Calculated properties

PdAu2In6 in #71 was studied in r2SCAN meta-GGA, where its unit cell volume equals 412.7 Å³ and its number of formula units Z equals 2.
Within PET-OMat-S (machine-learned potential), Ta4InTe4Se4 in F-43m is found to have a conventional cell volume of 1398 Å³ and a number of atoms in the cell of 52.
SrCa5P4 in C2/m was studied in r2SCAN+rVV10, where its unit cell volume equals 543.6 Å³ and its number of formula units Z equals 2.
alpha-TiO was studied in DFT (PBEsol), where its volume of the unit cell (20 atoms) equals 209.0 Å³.
TiIn in #11 was studied in MACE-MPA-0 (machine-learned potential), where its unit cell volume equals 76.46 Å³, its number of formula units Z equals 2 and its volume per atom equals 19.12 Å³.
Within r2SCAN meta-GGA, Li4RhSbO6 in #5 is found to have a volume of the unit cell (24 atoms) of 224.2 Å³.
Ti2WCu in #123 was studied in r2SCAN meta-GGA, where its cell volume V equals 60.97 Å³ and its number of atoms in the cell equals 4.
h-BN was studied in r2SCAN+D4, where its unit cell volume equals 36.00 Å³ and its number of formula units Z equals 2.
Within r2SCAN meta-GGA, BaIrRhC2 in #119 is found to have a volume of the conventional unit cell of 161.2 Å³, a number of atoms in the cell of 10 and a volume per atom of 16.12 Å³.
Within DFT-LDA, ordered Sn0.5Ge0.125Si0.375 in #8 is found to have a unit cell volume (16 atoms) of 419.2 Å³.
CV2 in #164 was studied in GFN1-xTB (tight binding), where its volume of the unit cell equals 32.44 Å³ and its number of formula units Z equals 1.
β-HgS in F-43m was studied in r2SCAN meta-GGA, where its volume of the conventional unit cell (8 atoms) equals 209.4 Å³.
HoMn6Al6 in #71 was studied in DFT (PBE), where its volume of the conventional unit cell (Z = 2) equals 377.0 Å³ and its volume per atom equals 14.50 Å³.
GaIn3AlN5 in #160 was studied in r2SCAN-L, where its cell volume (hexagonal axes, 30 atoms) equals 414.1 Å³.
cubic Laves phase LaAl2 in #227 was studied in r2SCANh, where its unit cell volume equals 536.6 Å³ and its number of formula units Z equals 8.
Within r2SCAN meta-GGA, HfTaSi in #46 is found to have a unit cell volume of 205.5 Å³ and a number of formula units Z of 4.